| formula | symmetry | functional | density [g/cm³] | cohesive energy [eV/atom] |
|---|---|---|---|---|
| rubidium auride oxide | P63/mmc | r²SCAN+rVV10 | 4.95 | 2.59 |